First-principles data

* La3ZnO (space group Imma), (110) surface, ending in half a plane of O over La: r2SCAN+rVV10 surface formation energy 1.10 J/m²
* triclinic Re4InC14O14I3 (1-10) (space group No. 2): r2SCAN+rVV10 (remark: perhaps lowered by a distortion) surface formation energy 0.06 J/m²
* monoclinic Cu2BaS2 (210) (space group No. 14): r2SCAN meta-GGA surface formation energy 0.48 J/m²
* high-pressure UO3 (520): r2SCAN meta-GGA surface formation energy 0.73 J/m²
* In4GaN5 (space group P21), (10-1) surface: r2SCAN meta-GGA surface formation energy 1.60 J/m²
* Y2NiZnO6 (space group R-3), (11-20) surface, 5.4 Å film: r2SCAN+rVV10 surface formation energy 1.49 J/m²
* triclinic Ir2Rh5Ta4Hf2Sb7 (-321) (space group No. 1): r2SCAN meta-GGA (remark: may be polar) surface formation energy 1.78 J/m²
* hexagonal AlNiCe (11-21) (space group No. 189), spin-restricted: r2SCAN meta-GGA surface formation energy 1.40 J/m²
* MgHg4Te5 (space group I-4m2), (101) surface: r2SCAN+rVV10 surface formation energy 0.34 J/m²
* Ta5Re2Os8Al5 (space group P4/mmm), (101) surface: r2SCAN meta-GGA surface formation energy 3.22 J/m²
* cubic RuO4 (110): r2SCAN meta-GGA surface formation energy 0.08 J/m²
* orthorhombic IrOsEr (001) (space group No. 74): r2SCAN meta-GGA surface formation energy 2.27 J/m²
* Rh4ZnAl3 (space group Im-3m), (110) surface: r2SCAN meta-GGA surface formation energy 2.16 J/m²
* monoclinic SnRuSe (010) (space group No. 14), thickness t = 9.4 Å: PET-OMAD-S (machine-learned potential) surface formation energy 0.95 J/m²
* cubic Pd3Eu (111) (space group No. 221), thickness t = 9.5 Å: PET-OMat-S (machine-learned potential) surface formation energy 0.91 J/m²
* rhombohedral AlIrSr2 (0001) (space group No. 160): r2SCAN+rVV10 surface formation energy 0.36 J/m²
* Sc4Ge2O4Te (space group I4/mmm), (001) surface: r2SCAN meta-GGA surface formation energy 0.54 J/m²
* CaMgAl3 (space group I-4m2), (103) surface: r2SCAN meta-GGA surface formation energy 0.93 J/m²
* tetragonal Ag2Ta3 (110) (space group No. 139), thickness t = 9.5 Å: DFT (PBEsol) surface formation energy 2.07 J/m²
* hexagonal Ni5FeGe3 (10-10) (space group No. 193): r2SCAN meta-GGA surface formation energy 1.31 J/m²
* YRhO3 (space group Pnma), (201) surface: DFT (PBEsol) surface formation energy 1.74 J/m²
* tetragonal Y2BaO2 (105) (space group No. 139): r2SCAN+rVV10 surface formation energy 0.78 J/m²
* C14 Zn2Ti (10-10) (space group No. 194), thickness t = 8.6 Å: HSE06 hybrid DFT (remark: doubtful: it includes the strain energy of another functional's geometry) surface formation energy 1.63 J/m²
* monoclinic BeSiSbP (10-1) (space group No. 9): r2SCAN meta-GGA (remark: may be polar) surface formation energy 1.01 J/m²
* monoclinic Cs2Ge2S5 (110) (space group No. 15): r2SCAN+rVV10 surface formation energy 0.27 J/m²
* CrVO4-type InPO4 (010), terminated by a half layer of In, with 2 O beneath: r2SCAN meta-GGA surface formation energy 0.99 J/m²
* orthorhombic In8P6S3 (001) (space group No. 44): r2SCAN+rVV10 (remark: may be polar) surface formation energy 0.87 J/m²
* Ti3VS6 (space group R-3), (11-23) surface: r2SCAN meta-GGA surface formation energy 0.61 J/m²
* hexagonal Ba3RhC3N3 (0001) (space group No. 176), Ba3RhC3N3-terminated, with Ba3RhC3N3 beneath: r2SCAN meta-GGA surface formation energy 0.59 J/m²
* HoTl3 (space group Pm-3m), (111) surface, ending in HoTl3 over HoTl3: r2SCAN meta-GGA surface formation energy 0.56 J/m²
* triclinic Hg2P2O7·2H2O (010) (space group No. 2): r2SCAN+rVV10 surface formation energy 0.47 J/m²
* monoclinic SnCu2Se2S (001) (space group No. 9): r2SCAN meta-GGA surface formation energy 0.30 J/m²